Simulation summary

Compound	Symmetry	Functional	Result	experiment
BaSbF	P2₁/m	r²SCAN+rVV10	energy above hull 70 meV/atom; cohesive energy 4.46 eV/atom; states at Fermi level 0.09 per eV per atom; unenhanced Sommerfeld coefficient 0.63 mJ/(mol K²); density 5.35 g/cm³; formation energy with spin-orbit coupling -2.494 eV/atom	-
PtPdCa	Imma	r2SCAN meta-GGA	energy above hull 0.0 meV/atom; cohesive energy 4.83 eV/atom; states at Fermi level 0.62 per eV per atom; unenhanced Sommerfeld coefficient 4.38 mJ/(mol K²); density 10.11 g/cm³; formation energy with spin-orbit coupling -0.862 eV/atom	-
Mn₂Se₂S	R3̄m	r²SCAN+rVV10	energy above hull 55 meV/atom; cohesive energy 3.88 eV/atom; states at Fermi level 0.24 per eV per atom; unenhanced Sommerfeld coefficient 2.85 mJ/(mol K²); density 5.05 g/cm³	-
U₃YP₄	Cmmm	r2SCAN meta-GGA	energy above hull 13 meV/atom; cohesive energy 5.73 eV/atom; states at Fermi level 0.67 per eV per atom; unenhanced Sommerfeld coefficient 12.56 mJ/(mol K²); density 8.33 g/cm³; formation energy with spin-orbit coupling -1.480 eV/atom	-
Al₈NbY₃	R3m	r2SCAN meta-GGA	energy above hull 61 meV/atom; cohesive energy 4.45 eV/atom; states at Fermi level 0.39 per eV per atom; unenhanced Sommerfeld coefficient 10.9 mJ/(mol K²); density 4.20 g/cm³	-
PdLa₃Si₃	C2/m	r2SCAN meta-GGA	energy above hull 9 meV/atom; cohesive energy 5.16 eV/atom; states at Fermi level 0.31 per eV per atom; unenhanced Sommerfeld coefficient 5.04 mJ/(mol K²); density 5.89 g/cm³	-
Nb2Co2Pt	P4/mbm	r2SCAN meta-GGA	energy above hull 21 meV/atom; cohesive energy 5.91 eV/atom; states at Fermi level 0.45 per eV per atom; unenhanced Sommerfeld coefficient 5.35 mJ/(mol K²); density 11.71 g/cm³; formation energy with spin-orbit coupling -0.313 eV/atom	-
Sn₂PtCa₂	C2/m	r2SCAN meta-GGA	energy above hull 8 meV/atom; cohesive energy 4.17 eV/atom; states at Fermi level 0.35 per eV per atom; unenhanced Sommerfeld coefficient 4.05 mJ/(mol K²); density 6.66 g/cm³; formation energy with spin-orbit coupling -0.881 eV/atom	-
TiNb3C2P2	P3m1	r2SCAN meta-GGA	energy above hull 12 meV/atom; cohesive energy 6.72 eV/atom; states at Fermi level 0.28 per eV per atom; unenhanced Sommerfeld coefficient 5.28 mJ/(mol K²); density 6.40 g/cm³	-
Nb₂BN	Cmcm	r2SCAN meta-GGA	energy above hull 33 meV/atom; cohesive energy 7.02 eV/atom; states at Fermi level 0.26 per eV per atom; unenhanced Sommerfeld coefficient 2.40 mJ/(mol K²); density 7.92 g/cm³	density = 7.85 g/cm³ (orthorhombic, powder, X-ray density, nitrogen-deficient Nb2BN(1-x), X-ray diffraction)
CrMoB₃	Cmcm	r2SCAN meta-GGA	energy above hull 63 meV/atom; cohesive energy 5.91 eV/atom; states at Fermi level 0.34 per eV per atom; unenhanced Sommerfeld coefficient 4.00 mJ/(mol K²); density 6.90 g/cm³	-
Au2Sn	I4/mmm	r2SCAN meta-GGA	energy above hull 46 meV/atom; cohesive energy 3.41 eV/atom; states at Fermi level 0.29 per eV per atom; unenhanced Sommerfeld coefficient 2.07 mJ/(mol K²); density 14.11 g/cm³; formation energy with spin-orbit coupling -0.034 eV/atom	-